CsKSn2O3 [#166]
functional: HSE
net moment: 0.00 μB/formula unit

Ti3Pd4In [#51]
functional: r²SCAN
net moment: 2.67 μB/formula unit

Co3GaGe2 [#191]
functional: HSE
remark: other calculations of this phase find no net moment
net moment: 1.28 μB/formula unit

CsBi [#91]
functional: GGA-PBE
net moment: 0.00 μB/formula unit

Pb6Cr2O9 [R32]
functional: r²SCAN
net moment: 0.00 μB/formula unit

KFeZr2O6 [#38]
functional: r²SCAN
remark: not the ground state
net moment: 5.0 μB/formula unit

Ta2VO7 [Pnna]
functional: r2SCAN+U+rVV10
remark: the magnetic order is undecided
net moment: 1.0 μB/formula unit

CaPt2B [#180]
functional: r2SCAN+rVV10
net moment: 0.00 μB/formula unit

KCuZrF7 [Cmcm]
functional: r2SCAN+U
net moment: 0.00 μB/formula unit

Heusler Co2TiAl [#225]
functional: r²SCAN
net moment: 0.00 μB/formula unit

CrVBO7 [#4]
functional: GGA-PBE
net moment: 0.00 μB/formula unit

YOs [#221]
functional: r²SCAN
net moment: 0.00 μB/formula unit

Gd3TiO6 [#206]
functional: r²SCAN
remark: the magnetic order is undecided
net moment: 6.0 μB/formula unit

HfPdGe [#216]
functional: r²SCAN
net moment: 0.00 μB/formula unit

Li3ScF6 [P321]
functional: r²SCAN
net moment: 0.00 μB/formula unit

SnS2 [#43]
functional: r2SCAN+rVV10
net moment: 0.00 μB/formula unit

Li3MgHf12N16 [Im-3m]
functional: r²SCAN
net moment: 0.00 μB/formula unit

AgTeOF5 [#15]
functional: r²SCAN
net moment: 0.00 μB/formula unit

La3Y9Sc7Ga9Al3SbO48 [#146]
functional: r²SCAN
net moment: 0.00 μB/formula unit

KNaO [#129]
functional: r²SCAN
net moment: 0.00 μB/formula unit

TiMnIrRu [P42/mmc]
functional: r²SCAN
remark: another spin order may be lower
net moment: 4.04 μB/formula unit

Gd4AsSe3 [#166]
functional: r²SCAN
net moment: 0.00 μB/formula unit

ZrNb3C [#62]
functional: DFT-LDA
net moment: 0.00 μB/formula unit

CeRu2Al [Fm-3m]
functional: r²SCAN
net moment: 0.00 μB/formula unit

Tl2CrFCl3 [#71]
functional: r²SCAN
remark: another spin order may be lower
net moment: 4.00 μB/formula unit

Sc2VRe3 [#166]
functional: r²SCAN
remark: the magnetic order is undecided
net moment: 0.2 μB/formula unit

MnFe2Ni9 [#164]
functional: r²SCAN
net moment: 16.07 μB/formula unit

Mn2Fe5AlB2 [P4/mbm]
functional: r²SCAN
net moment: 3.0 μB/formula unit

Ti5TaN6 [C2/m]
functional: r²SCAN
net moment: 0.00 μB/formula unit

α-SnO [P4/nmm]
functional: PBE0
net moment: 0.00 μB/formula unit

GdPd2Si2 [#139]
functional: r²SCAN
net moment: 0.00 μB/formula unit

CoNi2Cu3 [#8]
functional: r²SCAN
remark: another spin order may be lower
net moment: 2.52 μB/formula unit